Calculated properties

| formula | space group | theory | result |
|---|---|---|---|
| Ti$_{5}$Co$_{6}$Cu intermetallic | Immm | PBEsol | unit-cell volume 293.2 Å³; number of atoms in the cell 24 |
| CsMg$_{2}$Be$_{2}$As$_{3}$ (cesium magnesium beryllium arsenide) | Pmmm | PBEsol | unit-cell volume (8 atoms) 181.1 Å³; volume per atom 22.63 Å³ |
| Fe5O(PO4)3 | P-1 | r²SCAN+U | unit-cell volume 504.0 Å³; number of formula units Z 2 |
| Ti$_{3}$Se$_{2}$Te$_{4}$ | P3m1 | PBE+D3(BJ) | unit-cell volume 213.0 Å³; number of atoms in the cell 9; volume per atom 23.67 Å³ |
| Cu$_{2}$TlAlSe$_{4}$ (copper thallium aluminum selenide) | C2 | r2SCAN | unit-cell volume (16 atoms) 377.5 Å³ |
| Ca2Rh3Mg | R-3m | BEEF-vdW | unit-cell volume (hexagonal axes, 18 atoms) 347.8 Å³; volume per atom 19.32 Å³ |
| ZnAg3 | Pm-3m | HSE06 | unit-cell volume (Z = 1) 67.76 Å³; volume per atom 16.94 Å³ |
| Cd$_{2}$TaAlB$_{8}$ (cadmium tantalum aluminum boride) | P6/mmm | MS0 | unit-cell volume 124.7 Å³; number of formula units Z 1 |
| CdHg$_{2}$Zn$_{2}$S$_{5}$ (cadmium mercury zinc sulfide) | Cm | r2SCAN | unit-cell volume (20 atoms) 462.6 Å³; volume per atom 23.13 Å³ |
| Ni3Ir3B5 | Cmcm | r2SCAN | unit-cell volume (44 atoms) 421.5 Å³ |
| AsSeBr | P2$_{1}$/m | HSE06+D3 | unit-cell volume 163.1 Å³; number of formula units Z 2 |
| Cs$_{2}$In$_{2}$(Te$_{4}$O$_{10}$)(TeO$_{3}$)$_{2}$ | P$\bar{1}$ | r²SCAN+rVV10 | unit-cell volume 462.5 Å³; number of formula units Z 1 |
| Zn6PbS6Se | R3m | r²SCAN+rVV10 | unit-cell volume (hexagonal axes, 42 atoms) 900.2 Å³; volume per atom 21.43 Å³ |
| CeCuGeH | P-3m1 | PBE | unit-cell volume (8 atoms) 125.5 Å³ |
| Mg$_{5}$PdSn intermetallic | P4/mmm | PET-MAD-S 1.6 (machine-learned potential) | unit-cell volume 147.5 Å³; number of formula units Z 1 |
| In$_{2}$B$_{2}$AsSb$_{3}$ | P$\bar{4}$m2 | HSE06 | unit-cell volume (8 atoms) 193.1 Å³ |